DFT results

ScWRu2 [Fm-3m] / DFT-PBEsol / total magnetic moment 0.00 μB per formula unit
Na4GaVO4 [R-3m] / DFT-r2SCAN / total magnetic moment 0.00 μB per formula unit
Sr2Al2Ge3 [C2/m] / DFT-r2SCAN / total magnetic moment 0.00 μB per formula unit
Cu2Cd5InS8 [P2] / DFT-r2SCAN (remark: the magnetic order is undecided) / total magnetic moment 0.00 μB per formula unit
Pt2Co3 [R-3m] / DFT-PBEsol (remark: another spin order may be lower) / total magnetic moment 5.91 μB per formula unit
Sc4Fe7Ge6 [Im-3m] / DFT-r2SCAN / total magnetic moment 8.34 μB per formula unit
CsBaHfTaO6 [Cmcm] / DFT-r2SCAN / total magnetic moment 0.00 μB per formula unit
CoRu2Ni [Cm] / optB88-vdW (remark: another spin order may be lower) / total magnetic moment 1.28 μB per formula unit
CaNiC2 [Cc] / DFT-r2SCAN / total magnetic moment 0.00 μB per formula unit
TaNb3V2Se16S2 [Pm] / r²SCAN+rVV10 / total magnetic moment 0.00 μB per formula unit
Ba4Cu [Cmce] / r²SCAN+rVV10 / total magnetic moment 0.57 μB per formula unit
ZnInPTe [R3m] / r²SCAN+rVV10 / total magnetic moment 0.00 μB per formula unit
Cr3Se4 [C2/m] / DFT-r2SCAN / total magnetic moment 10.00 μB per formula unit
Co2BeB2 [Immm] / DFT-PBE / total magnetic moment 0.00 μB per formula unit
Pd5GaI2 [I4/mmm] / r²SCAN+rVV10 / total magnetic moment 0.00 μB per formula unit
Lu2AgCuTe4 [P-4] / r²SCAN+rVV10 / total magnetic moment 0.00 μB per formula unit
FeTa3N6 [P1] / DFT-r2SCAN / total magnetic moment 0.9 μB per formula unit
BaPb2O [P4/nmm] / r²SCAN+rVV10 / total magnetic moment 0.00 μB per formula unit
VSbO5 [C2/c] / r²SCAN+U / total magnetic moment 0.00 μB per formula unit
Sc6In5Sn [Immm] / DFT-r2SCAN / total magnetic moment 0.00 μB per formula unit
LiBi3O4Br2 [Amm2] / DFT-r2SCAN / total magnetic moment 0.00 μB per formula unit
AcBiAl2O6 [Pmc21] / DFT-HSE06 / total magnetic moment 0.00 μB per formula unit
Rb2NaNiF6 [Fm-3m] / DFT-r2SCAN (remark: doubtful: the run may have ended in a false, metastable or unconverged electronic or spin state) / total magnetic moment 3.00 μB per formula unit
KTmSe2 [R-3m] / DFT-HSE06 (remark: other calculations of this phase find no net moment) / total magnetic moment 2.00 μB per formula unit
Ti3NbO8 [P-4m2] / DFT-PBE (remark: another spin order may be lower) / total magnetic moment 0.85 μB per formula unit
Tl6ReCl12 [R-3] / r²SCAN+rVV10 / total magnetic moment 1.00 μB per formula unit
WFe5Pt6 [Cmmm] / DFT-r2SCAN / total magnetic moment 16.09 μB per formula unit
Li2NiP4O12 [Pnma] / DFT-HSE06 (remark: the magnetic order is undecided) / total magnetic moment 0.00 μB per formula unit
LaIrSi3 [I4mm] / DFT (LDA) / total magnetic moment 0.00 μB per formula unit
Fr4CdP2 [Pnnm] / r²SCAN+rVV10 / total magnetic moment 0.00 μB per formula unit
Fe12NiPd3 [Pm-3m] / SOGGA (remark: another spin order may be lower) / total magnetic moment 34.51 μB per formula unit
CoPt3 [Cmmm] / optPBE-vdW / total magnetic moment 2.79 μB per formula unit